Calculated properties

Calculations on TlSrSCl (R3m) with r2SCAN+rVV10 yield a hull distance of 38 meV atom⁻¹, a cohesive energy per atom of 4.01 eV atom⁻¹, a volumetric mass density of 4.93 g cm⁻³ and a formation energy E<sub>f</sub> calculated with spin–orbit coupling (SOC) of -1.806 eV atom⁻¹.
With r2SCAN+rVV10, we obtain for NaMnPaSe<sub>4</sub> (Imma) a hull distance of 50 meV atom⁻¹, a cohesive energy per atom of 4.48 eV atom⁻¹, a volumetric mass density of 5.68 g cm⁻³ and a formation energy E<sub>f</sub> calculated with spin–orbit coupling (SOC) of -1.306 eV atom⁻¹.
With r2SCAN, we obtain for Ag3Bi3ZrS8 (R-3m) a hull distance of 24 meV atom⁻¹, a cohesive energy per atom of 3.58 eV atom⁻¹, a volumetric mass density of 6.18 g cm⁻³ and a formation energy E<sub>f</sub> calculated with spin–orbit coupling (SOC) of -0.535 eV atom⁻¹.
Calculations on NH<sub>4</sub>SbCl<sub>6</sub> (C2/c) with r2SCAN+rVV10 yield a hull distance of 0.0 meV atom⁻¹, a cohesive energy per atom of 2.92 eV atom⁻¹, a volumetric mass density of 2.69 g cm⁻³ and a formation energy E<sub>f</sub> calculated with spin–orbit coupling (SOC) of -0.853 eV atom⁻¹.
Calculations on Ca3InN3 (Cmcm) with r2SCAN yield a hull distance of 57 meV atom⁻¹, a cohesive energy per atom of 4.04 eV atom⁻¹ and a volumetric mass density of 3.85 g cm⁻³.
Calculations on NaCaLaH<sub>6</sub> (P3) with r2SCAN yield a hull distance of 14 meV atom⁻¹, a cohesive energy per atom of 2.93 eV atom⁻¹ and a volumetric mass density of 3.03 g cm⁻³.
Calculations on RbKHgO (Imm2) with r2SCAN+rVV10 yield a hull distance of 89 meV atom⁻¹, a cohesive energy per atom of 2.17 eV atom⁻¹, a volumetric mass density of 4.95 g cm⁻³ and a formation energy E<sub>f</sub> calculated with spin–orbit coupling (SOC) of -0.831 eV atom⁻¹.
Calculations on Sr4CdZn (P4/mmm) with r2SCAN yield a hull distance of 7 meV atom⁻¹, a cohesive energy per atom of 1.80 eV atom⁻¹ and a volumetric mass density of 3.75 g cm⁻³.
Calculations on SrB<sub>2</sub>O<sub>4</sub> (Cccm) with r2SCAN yield a hull distance of 97 meV atom⁻¹, a cohesive energy per atom of 6.47 eV atom⁻¹ and a volumetric mass density of 3.83 g cm⁻³.
Calculations on Rb2NiPu3O12 (P-1) with r2SCAN+U yield a hull distance of 82 meV atom⁻¹ and a volumetric mass density of 6.31 g cm⁻³.
Calculations on SbO2H5F6 (P-1) with r2SCAN+rVV10 yield a hull distance of 0.0 meV atom⁻¹, a cohesive energy per atom of 3.66 eV atom⁻¹, a volumetric mass density of 3.13 g cm⁻³ and a formation energy E<sub>f</sub> calculated with spin–orbit coupling (SOC) of -1.835 eV atom⁻¹.
Calculations on Np<sub>2</sub>NCl<sub>3</sub> (C2/m) with r2SCAN+U yield a hull distance of 0.0 meV atom⁻¹ and a volumetric mass density of 6.54 g cm⁻³.
With r2SCAN+rVV10, we obtain for Ba<sub>2</sub>PdNpS<sub>6</sub> (C2/m) a hull distance of 79 meV atom⁻¹, a cohesive energy per atom of 4.84 eV atom⁻¹, a volumetric mass density of 5.49 g cm⁻³ and a formation energy E<sub>f</sub> calculated with spin–orbit coupling (SOC) of -1.612 eV atom⁻¹.
With r2SCAN, we obtain for MgZrRhIn (F-43m) a hull distance of 66 meV atom⁻¹, a cohesive energy per atom of 4.36 eV atom⁻¹ and a volumetric mass density of 7.70 g cm⁻³.
With r2SCAN+U, we obtain for RbKPuF<sub>6</sub> (P-31c) a hull distance of 88 meV atom⁻¹ and a volumetric mass density of 4.09 g cm⁻³.
With r2SCAN, we obtain for Ca<sub>10</sub>Al<sub>3</sub>Ti<sub>4</sub>Ta<sub>3</sub>Si<sub>10</sub>O<sub>50</sub> (P-1) a hull distance of 3 meV atom⁻¹, a cohesive energy per atom of 6.58 eV atom⁻¹, a volumetric mass density of 4.16 g cm⁻³, a formation energy E<sub>f</sub> calculated with spin–orbit coupling (SOC) of -3.294 eV atom⁻¹ and an E<sub>coh</sub> (SOC) of 6.56 eV atom⁻¹.
With r2SCAN+rVV10, we obtain for Rb2NaAmBr6 (Fm-3m) a hull distance of 59 meV atom⁻¹, a cohesive energy per atom of 3.32 eV atom⁻¹, a volumetric mass density of 4.27 g cm⁻³ and a formation energy E<sub>f</sub> calculated with spin–orbit coupling (SOC) of -1.896 eV atom⁻¹.
With r2SCAN+U, we obtain for CuSeO4 (P-1) a hull distance of 28 meV atom⁻¹ and a volumetric mass density of 4.16 g cm⁻³.
Calculations on Sr<sub>2</sub>ZnS<sub>3</sub> (Pnma) with r2SCAN yield a hull distance of 36 meV atom⁻¹, a cohesive energy per atom of 4.25 eV atom⁻¹ and a volumetric mass density of 3.94 g cm⁻³.
Calculations on Hg<sub>3</sub>Tl<sub>2</sub>S<sub>2</sub> (Cmmm) with r2SCAN+rVV10 yield a hull distance of 96 meV atom⁻¹, a cohesive energy per atom of 2.03 eV atom⁻¹, a volumetric mass density of 8.46 g cm⁻³ and a formation energy E<sub>f</sub> calculated with spin–orbit coupling (SOC) of -0.111 eV atom⁻¹.
Calculations on Ba<sub>12</sub>Ag<sub>6</sub>Sn (Im-3) with r2SCAN yield a hull distance of 29 meV atom⁻¹, a cohesive energy per atom of 2.63 eV atom⁻¹, a volumetric mass density of 5.01 g cm⁻³ and a formation energy E<sub>f</sub> calculated with spin–orbit coupling (SOC) of -0.261 eV atom⁻¹.
Calculations on CaN<sub>2</sub>I<sub>2</sub> (C2/m) with r2SCAN+rVV10 yield a hull distance of 13 meV atom⁻¹, a cohesive energy per atom of 4.06 eV atom⁻¹, a volumetric mass density of 3.16 g cm⁻³ and a formation energy E<sub>f</sub> calculated with spin–orbit coupling (SOC) of -1.103 eV atom⁻¹.
Calculations on Tl2Ni(SeO3)2 (C2/m) with r2SCAN+U+rVV10 yield a hull distance of 119 meV atom⁻¹, a volumetric mass density of 6.32 g cm⁻³ and a formation energy E<sub>f</sub> calculated with spin–orbit coupling (SOC) of -0.863 eV atom⁻¹.
With r2SCAN+rVV10, we obtain for HfGeBr6 (C2/m) a hull distance of 52 meV atom⁻¹, a cohesive energy per atom of 3.62 eV atom⁻¹, a volumetric mass density of 4.99 g cm⁻³ and a formation energy E<sub>f</sub> calculated with spin–orbit coupling (SOC) of -1.161 eV atom⁻¹.